1. Sc24GeTe11S24 (Pmmm, #47): HSEsol calculated energy band gap 0.55 eV
2. Lu4Rh7Ge6 (Im-3m, #229): DFT (r2SCAN) optical dielectric constant (real part, 633 nm) 9.5, ε_2 at 633 nm 30
3. Zn2SnSiN4 (Pmn21), Sb on Sn's site, in equilibrium with the phases into which the crystal would decompose: r2SCAN with HSE06 band edges (remark: further charges may be stable) defect formation energy E^f for a mid-gap Fermi level 0.92 eV
4. V2Sn (I4/mmm), +2% biaxial strain in the (100) plane: hybrid DFT (HSE06) volume per atom 15.7 Å^3/atom
5. Ca3SiO (Imma), N on Si's site, in the growth that favours it most: r2SCAN with HSE06 band edges formation energy at the VBM for charge state +1 2.09 eV, formation energy at the VBM for charge state 0 2.55 eV, formation energy at the VBM for charge state -1 3.48 eV
6. Nb2SiC (P63/mmc, #194): DFT (PBEsol) reflectivity R(λ = 589 nm) 54.05 %, refractive index n (λ = 589 nm) 2.864, refractive index n (λ = 193 nm) 1.909, k at 193 nm 2.425
7. As16Ga10Te74 glass: r2SCAN+rVV10 (remark: a learned potential made the glass) specific mass 5.53 g cm⁻³
8. P42/mnm SnO2(110) on Imma Ca3GeO(121): r2SCAN+rVV10 with HSE06 band edges valence band step from Ca3GeO to SnO2 -3.78 eV, conduction band step from Ca3GeO to SnO2 -1.54 eV
9. CuAlTe2 (I-42d): r2SCANh calculated energy band gap 2.29 eV [experiment: band gap 2.06 eV]
10. La2Pt2Hg (Immm, #71), on the lattice of La2Pt2Zn: DFT (r2SCAN) density of states within about 0.2 eV of the Fermi energy 0.663 states/eV per atom
11. Cs3CeF7 (Cm, #8): r2SCAN shifted to the HSE06 gap absorption threshold for vertical transitions at α = 1 μm⁻¹ 5.14 eV, calculated absorption onset relative to the band gap 0.00 eV, absorption threshold for vertical transitions at α = 10 μm⁻¹ 5.26 eV, direct absorption coefficient at 589 nm 0.00 per μm, limiting efficiency of a 0.5-micrometre-thick solar cell based on the direct absorption spectrum 0.0 %
12. CsLiZrBr4Cl2 (C2, #5): rev-vdW-DF2 (remark: doubtful) CBM effective mass 3.26 m0
13. ZrO2 (Pca21, #29), hole transport: r2SCAN + SOC Seebeck coefficient (1e+18 cm⁻³ doping, 600 K) 756 μV/K, Seebeck coefficient (1e+19 cm⁻³ doping, 600 K) 558 μV/K, Seebeck coefficient (1e+20 cm⁻³ doping, 600 K) 363 μV/K, Seebeck coefficient (1e+21 cm⁻³ doping, 600 K) 191 μV/K
14. Na6MnBr6Cl2 (Fm-3m, #225): hybrid DFT (HSE06) maximum absolute site-projected moment within Mn spheres 4.58 μ_B
15. HfO2 (Pca21), Ta on Hf's site next to Y on Hf's site: hybrid DFT (HSE06) (remark: some electrons of Ta_Hf–Y_Hf(-3) may be the host's own) net magnetic moment of the defect with charge -3 1 μ_B
16. Zr2ON2 (P1, #1), Al dopant on a Zr site (AlZr), site 1a at 0.79 0.32 0.04, in the growth that favours it most: r2SCAN with HSE06 band edges formation energy at the VBM for charge state +1 3.96 eV, formation energy at the VBM for charge state 0 3.33 eV, formation energy at the VBM for charge state -1 3.94 eV
17. V2O5 (Cmcm, #63): r2SCAN+rVV10 and r2SCAN electron Fröhlich coupling constant 3.57, polaron binding energy E_pol (electron) 315 meV, electron polaron mass 9.9 m0, ⟨ħω_LO⟩ 86 meV
18. cubic CsK2Sb, Sr dopant on a K site (SrK): hybrid DFT (HSE06) (remark: further charges may be stable) charge-state transition level (+/0) referenced to the VBM 1.76 eV, charge-state transition level (+/0) under the CBM 0.01 eV
19. InGaS3 (Cmc21, #36), at 300 K: r2SCAN+rVV10 phonon thermal conductivity 5.6 W m⁻¹ K⁻¹, lattice thermal conductivity κ_pure of isotopically pure material 5.6 W m⁻¹ K⁻¹, lattice thermal conductivity κ_L for 100 nm grains 2.8 W m⁻¹ K⁻¹, thermal diffusivity α (lattice only) 3.3 mm²/s, isochoric heat capacity Cv 1.68 MJ/(m³ K), heat-capacity-weighted phonon–phonon linewidth in per cent of frequency 2.0
20. Nd5Zr3Ni16As12 (P-62m, #189): DFT (r2SCAN) mean atoms-in-molecules (AIM) charge on Nd 1.57 e, mean atoms-in-molecules (AIM) charge on Zr 1.64 e, mean atoms-in-molecules (AIM) charge on Ni -0.16 e, mean atoms-in-molecules (AIM) charge on As -0.85 e
21. CsNdS4 (P4/nbm, #125): r2SCAN+rVV10 shifted to the HSE06 gap long-wavelength limit of the optical refractive index n_∞ 2.31, electronic contribution to the dielectric constant 5.32, refractive index n (λ = 589 nm) 2.43, optical anisotropy Δn in the long-wavelength limit 0.261, 589 nm birefringence 0.307, absorption threshold for vertical transitions at α = 1 μm⁻¹ 3.11 eV
22. AgPd2S3 (P-3m1, #164), at 300 K: DFT (r2SCAN) median mean free path of heat carriers 7.9 nm, median group velocity of heat-carrying phonons 1.7 km/s, median lifetime of heat-carrying phonons 4.9 ps
23. CaZr2TeO8 (Cmmm, #65): r2SCAN shifted to the HSE06 gap long-wavelength limit of the optical refractive index n_∞ 1.96, electronic contribution to the dielectric constant 3.83, refractive index n (λ = 589 nm) 1.99, optical anisotropy Δn in the long-wavelength limit 0.106, 589 nm birefringence 0.110, Abbe coefficient 39
24. MnS2O6F2 (P-3, #147), two-dimensional structure, 1 layer: r2SCAN+D3(BJ) cleaving energy 0.17 J/m^2